First-principles data

- Sc₇Sn₃N₂ (space group #65): r2SCAN meta-GGA E_hull 53 meV/atom, cohesive energy E_c 5.14 eV/atom, density of states at the Fermi energy 0.59 per eV per atom, band-structure Sommerfeld coefficient γ_band 16.7 mJ/(mol K²), crystal density 5.20 g/cm^3, E_form (SOC) -1.176 eV/atom
- Ir2ZrAl (space group P4/mmm): r2SCAN meta-GGA E_hull 39 meV/atom, cohesive energy E_c 6.86 eV/atom, density of states at the Fermi energy 0.39 per eV per atom, band-structure Sommerfeld coefficient γ_band 3.72 mJ/(mol K²), crystal density 13.45 g/cm^3, E_form (SOC) -0.957 eV/atom
- MgLaNi₂P₂(112̄0) slab (space group #164), 4.0 Å thick film: PBEsol+DMFT Sommerfeld coefficient γ 6.558 mJ/(mol K²)
- La₂Ir₄SnGe₃ (space group #115): r2SCAN meta-GGA E_hull 23 meV/atom, cohesive energy E_c 5.93 eV/atom, density of states at the Fermi energy 0.46 per eV per atom, band-structure Sommerfeld coefficient γ_band 10.9 mJ/(mol K²), crystal density 11.83 g/cm^3, E_form (SOC) -0.796 eV/atom
- HfPtSi₂ (space group #63): r2SCAN meta-GGA E_hull 94 meV/atom, cohesive energy E_c 6.12 eV/atom, density of states at the Fermi energy 0.15 per eV per atom, band-structure Sommerfeld coefficient γ_band 1.40 mJ/(mol K²), crystal density 11.06 g/cm^3, E_form (SOC) -0.774 eV/atom
- BaIr₂Ga₂ (space group #139): r2SCAN meta-GGA E_hull 69 meV/atom, cohesive energy E_c 4.97 eV/atom, density of states at the Fermi energy 0.22 per eV per atom, band-structure Sommerfeld coefficient γ_band 2.55 mJ/(mol K²), crystal density 10.68 g/cm^3, E_form (SOC) -0.558 eV/atom
- Ba₈Bi₃AsSe₂ (space group #5): r2SCAN, harmonic edge wavenumber ratio ν_high/ν_low for the first gap in the r2SCAN lattice vibration spectrum (1 in the absence of a gap) 1, E_ZPE (r2SCAN) 14.2 meV/atom, S_vib(298 K, r2SCAN) 727 J/(mol K)
- WMoPt₂ (space group #65): PBEsol+DMFT Sommerfeld coefficient γ 8.488 mJ/(mol K²)
- Ga₁₂Al₆Ge (space group #148): r2SCAN meta-GGA E_hull 122 meV/atom, cohesive energy E_c 3.01 eV/atom, density of states at the Fermi energy 0.36 per eV per atom, band-structure Sommerfeld coefficient γ_band 16.1 mJ/(mol K²), crystal density 4.98 g/cm^3
- LaFe3(BO3)4 (space group R32): r2SCAN+U phonon entropy at 50 K 18 J/(mol K), phonon entropy at 100 K 70 J/(mol K), phonon entropy at 200 K 196 J/(mol K), phonon entropy at 298 K 308 J/(mol K), phonon entropy at 600 K 570 J/(mol K), phonon entropy at 1000 K 800 J/(mol K)
- VW₅Al₂ (space group #115): r2SCAN meta-GGA E_hull 0.0 meV/atom, cohesive energy E_c 6.60 eV/atom, density of states at the Fermi energy 0.32 per eV per atom, band-structure Sommerfeld coefficient γ_band 6.00 mJ/(mol K²), crystal density 14.12 g/cm^3, E_form (SOC) -0.123 eV/atom
- FeRh₄ (space group #12): r2SCAN meta-GGA E_hull 42 meV/atom, cohesive energy E_c 5.34 eV/atom, density of states at the Fermi energy 1.01 per eV per atom, band-structure Sommerfeld coefficient γ_band 11.85 mJ/(mol K²), crystal density 11.48 g/cm^3